Calculated properties

Compound  Space group  Functional  Result
Cu6ZnSn  Cmcm  r2SCAN  magnetic moment 0.00 μB per formula unit
monoclinic KV$_2$Br$_8$  C2/m, no. 12  r2SCAN+U+rVV10  net moment 3.00 μB/formula unit
monoclinic Co$_2$RhIrSe$_8$  P2/m, no. 10  r2SCAN  total magnetic moment 3.59 μB per formula unit
monoclinic CsAgZrSeS$_2$  P2$_1$/m, no. 11  r2SCAN  magnetic moment 0.00 μB/formula unit